Computed values

Crystal, Symmetry, Case, measured, Theory, Result
Cs4K3NiO2(O2)3, P-1, -, -, r2SCAN+U, density 3.97 g/cm³; energy above competing phases 66 meV/atom; states at Fermi level 0.38 per eV per atom
VOBr2, C2, -, -, r2SCAN+rVV10, largest atomic moment 0.71 μB; magnetisation 0.00 T; lead of parallel spins over the best other order -4 meV per magnetic atom
Na2Pd3O4, Immm, -, "density 6.5 g/cm³ (orthorhombic, X-ray density, X-ray diffraction)", HSE06, theoretical least direct gap 1.97 eV; density 6.49 g/cm³
lanthanum gallium aluminum oxide La2GaAlO6, I4/m, "(100) surface, 8.1 Å film", -, PBEsol, surface ionization energy 6.17 eV